Calculated properties

## CrB-type YSi (Cmcm)
MACE-MPA-0 (a learned potential that was trained on PBE), at its own relaxed structure and not DFT's results
atomic volume: 21.7 Å3/atom